Simulation summary

crystal	symmetry	system	method	remark	result
Ag3ReI2Br6	C2/m	-	r2SCAN+rVV10	-	nearest-neighbour Re–Br distance 2.49 Å; nearest-neighbour Ag–I distance 2.79 Å
C₈H₁₂CuN₆O₄	No. 2	-	r2SCAN+rVV10	-	effective valence band density of states (300 K) 4.5e+20 cm⁻³; energy offset ΔE to the next same-spin valence band 0.00 eV; E_VBM − E_VBM(opposite spin) 0.68 eV
Y₂Cu₂Au	No. 127	-	r²SCAN	-	nearest-neighbour Cu–Cu distance 2.41 Å; nearest-neighbour Y–Cu distance 2.79 Å; nearest-neighbour Cu–Au distance 2.92 Å
EuMg₂H₆	No. 123	-	r²SCAN	-	density of states at the Fermi energy 0.011 per eV per atom
Y₃Ru	No. 62	(031) surface plane	r²SCAN	-	surface energy γ 1.05 J m-2
Mg₅PtZn₄	No. 123	Al substituting for Mg (next to 6 Mg and 8 Zn), 1-in-20 replacement	r2SCAN+SOC	doubtful	DOS within ~0.4 eV of EF 0.276 states/eV per atom
Gd₂BiO₂	No. 139	-	r²SCAN	-	average spin moment ms per Gd site including the moments it induces 6.98 μB
C₄H₁₂Br₄FeP	No. 216	(001)-plane biaxial strain: -1%	r2SCAN+D3(BJ)	-	magnetic moment 0.23 Bohr magnetons per atom